{"compound": "ScBi₂S₄Br", "space_group": "C2/m", "method": "an optimally tuned hybrid (PBE-based)", "tuned fraction of short-range exact exchange [%]": 33.6, "⟨r²⟩ − ⟨r⟩² of the Wannier function used for tuning [Å²]": 2.18}
{"compound": "Sr3W2O9", "space_group": "C2/c", "method": "an optimally tuned hybrid (PBE-based)", "tuned fraction of short-range exact exchange [%]": 23.9, "⟨r²⟩ − ⟨r⟩² of the Wannier function used for tuning [Å²]": 1.24}
{"compound": "SnHg₂Se₄", "space_group": "I4̄", "method": "an optimally tuned hybrid (PBE-based)", "tuned fraction of short-range exact exchange [%]": 25.3, "⟨r²⟩ − ⟨r⟩² of the Wannier function used for tuning [Å²]": 4.11}
{"compound": "InKTe₂", "space_group": "I4/mcm", "method": "an optimally tuned hybrid (PBE-based)", "tuned fraction of short-range exact exchange [%]": 32.8, "⟨r²⟩ − ⟨r⟩² of the Wannier function used for tuning [Å²]": 2.90}